DFT results

At the r²SCAN level, Y₃AlO₆ (Cmc2₁) shows a unit cell volume of 521.6 Å³, a number of atoms in the cell of 40 and a volume per atom of 13.04 Å³.
At the MS-PBEl level, RbLiCdTe₂ (I4̄m2) shows a unit cell volume (Z = 2) of 340.5 Å³ and a volume per atom of 34.05 Å³.
According to HSE06, Y₂Te₃ (C2/m) has a volume of the conventional unit cell of 700.4 Å³, a number of atoms in the cell of 20 and a volume per atom of 35.02 Å³.
At the r²SCAN level, AlZr₄N₅ (P3m1) shows a cell volume of 119.3 Å³, a number of formula units Z of 1 and a volume per atom of 11.93 Å³.
According to r²SCAN, V₂Fe (P3̄m1) has a unit-cell volume (6 atoms) of 71.65 Å³.
At the BEEF-vdW level, SrGe₂ (P3̄m1) shows a cell volume V of 79.59 Å³ and a number of formula units Z of 1.
At the PBE level, chernovite-(Y) (YAsO₄) shows a conventional cell volume of 327.0 Å³ and a number of atoms in the cell of 24.
At the r²SCAN level, Hf₅BN₄ (I4/m) shows a unit cell volume (20 atoms) of 240.8 Å³.
At the r²SCAN level, ZrGe₂ (P6₂22) shows a unit-cell volume of 163.0 Å³ and a number of atoms in the cell of 9.
At the r²SCAN level, Mg₉W₁₂(OH)₂S₂₄IBr₉Cl₆ (P3) shows a cell volume V of 1453 Å³ and a number of atoms in the cell of 65.
At the r²SCAN+rVV10 level, NiPdSi (P6̄2m) shows a cell volume V (9 atoms) of 112.2 Å³ and a volume per atom of 12.46 Å³.
At the HSE06 level, Ca₂PtSi (Cmcm) shows a unit cell volume (Z = 4) of 353.8 Å³.
At the PET-OMat-S+D3(BJ) (machine-learned potential) level, Ba₂ZrPbO₆ (P4/mmm) shows a cell volume (10 atoms) of 154.8 Å³ and a volume per atom of 15.47 Å³.
According to PBE, InGaPSb (R3m) has a unit cell volume (hexagonal axes) of 340.9 Å³ and a number of atoms in the cell of 12.
At the MACE-MPA-0 (machine-learned potential) level, tetragonal WSi₂ shows a unit-cell volume of 81.06 Å³ and a number of formula units Z of 2.
According to r²SCAN, AlPO₄ (I4/m) has a conventional cell volume (Z = 8) of 620.6 Å³.